Calculated properties

Calculations on Cd4 Cu1 Ni1 (P6222) with PBE yield a conventional cell volume (Z = 3) of 332.1 Å³.

Calculations on F6 K1 Rb4 (R-3c) with r2SCAN yield a cell volume (hexagonal axes) of 1387 Å³, a number of formula units Z of 6 and a volume per atom of 21.02 Å³.